DFT results

r2SCAN meta-GGA predicts that Ba2Ir3PtSb4 [P-4m2, No. 115] has a real part ε_1 of the complex permittivity for 633 nm light of -2.1 and an imaginary part of the dielectric function at 633 nm of 9.3.

r2SCAN meta-GGA gives Ti2CoZn2 [I4/mmm, No. 139] a real part ε_1 of the complex permittivity for 633 nm light of 3.4 and an imaginary part of the dielectric function at 633 nm of 23.

r2SCAN meta-GGA predicts that Y5ScAu6 [Immm, No. 71] has a real part ε_1 of the complex permittivity for 633 nm light of -3.3 and an imaginary part of the dielectric function at 633 nm of 6.9.

r2SCAN meta-GGA predicts that TiRu3Al2 [P4/mmm, No. 123] has a real part ε_1 of the complex permittivity for 633 nm light of 11 and an imaginary part of the dielectric function at 633 nm of 11.

r2SCAN meta-GGA predicts that YMg3Zn8 [P3m1, No. 156] has a real part ε_1 of the complex permittivity for 633 nm light of -15 and an imaginary part of the dielectric function at 633 nm of 31.

r2SCAN meta-GGA gives Na2PdH2 [I4/mmm, No. 139] a real part ε_1 of the complex permittivity for 633 nm light of -5.0 and an imaginary part of the dielectric function at 633 nm of 10.

r2SCAN meta-GGA predicts that La3YGa4 [P4/mmm, No. 123] has a real part ε_1 of the complex permittivity for 633 nm light of -6.1 and an imaginary part of the dielectric function at 633 nm of 26.

r2SCAN meta-GGA gives Ti (titanium) [Cmcm, No. 63] a real part ε_1 of the complex permittivity for 633 nm light of -0.38 and an imaginary part of the dielectric function at 633 nm of 28.

r2SCAN meta-GGA predicts that Zr4Ni3Al16 [P4/mmm, No. 123] has a real part ε_1 of the complex permittivity for 633 nm light of 1.4 and an imaginary part of the dielectric function at 633 nm of 19.

r2SCAN meta-GGA gives Sc4MgAgGa2 [R-3m, No. 166] a real part ε_1 of the complex permittivity for 633 nm light of -0.59 and an imaginary part of the dielectric function at 633 nm of 20.

r2SCAN meta-GGA predicts that Ca2Mg6Sn3 [P-62m] has a real part ε_1 of the complex permittivity for 633 nm light of 8.7 and an imaginary part of the dielectric function at 633 nm of 26.

r2SCAN meta-GGA predicts that Zr2GaC [R3m, No. 160] has a real part ε_1 of the complex permittivity for 633 nm light of 3.3 and an imaginary part of the dielectric function at 633 nm of 14.

r2SCAN meta-GGA gives Ca2Au6In3 [Cmmm, No. 65] a real part ε_1 of the complex permittivity for 633 nm light of -18 and an imaginary part of the dielectric function at 633 nm of 14.

r2SCAN meta-GGA predicts that TiNb5Mo6 [Immm, No. 71] has a real part ε_1 of the complex permittivity for 633 nm light of -3.2 and an imaginary part of the dielectric function at 633 nm of 20.

r2SCAN meta-GGA predicts that RhIrIn2 [P4/mmm] has a real part ε_1 of the complex permittivity for 633 nm light of 0.16 and an imaginary part of the dielectric function at 633 nm of 16.

r2SCAN meta-GGA gives Ca4Cu4Si3 [Cmcm] a real part ε_1 of the complex permittivity for 633 nm light of -0.14 and an imaginary part of the dielectric function at 633 nm of 18.

r2SCAN meta-GGA predicts that Ca2Ga2Al5 [P4/mmm] has a real part ε_1 of the complex permittivity for 633 nm light of -4.0 and an imaginary part of the dielectric function at 633 nm of 42.

r2SCAN meta-GGA predicts that SrLa3Ni [Pm-3m, No. 221] has a real part ε_1 of the complex permittivity for 633 nm light of -5.5 and an imaginary part of the dielectric function at 633 nm of 14.

r2SCAN meta-GGA gives Hf4GaC2Te [P-6m2, No. 187] a real part ε_1 of the complex permittivity for 633 nm light of -0.97 and an imaginary part of the dielectric function at 633 nm of 16.

r2SCAN meta-GGA predicts that SmPdCd [P-62m] has a real part ε_1 of the complex permittivity for 633 nm light of -2.4 and an imaginary part of the dielectric function at 633 nm of 13.

r2SCAN meta-GGA predicts that Y3Ni4Ge4 [Immm, No. 71] has a real part ε_1 of the complex permittivity for 633 nm light of 4.5 and an imaginary part of the dielectric function at 633 nm of 17.

r2SCAN meta-GGA gives SrLaPd4Sn2 [P-6m2, No. 187] a real part ε_1 of the complex permittivity for 633 nm light of -0.79 and an imaginary part of the dielectric function at 633 nm of 6.3.

r2SCAN meta-GGA predicts that Na [Im-3m] has a real part ε_1 of the complex permittivity for 633 nm light of -8.6 and an imaginary part of the dielectric function at 633 nm of 0.50.

r2SCAN meta-GGA gives Sr2AgZnN [P21/m, No. 11] a real part ε_1 of the complex permittivity for 633 nm light of 3.1 and an imaginary part of the dielectric function at 633 nm of 6.0.